{"formula": "Bi2ZnO4", "sg": "C2/m", "xc": "r2SCAN + SOC", "undoped Seebeck coefficient (900 K) [μV/K]": -582}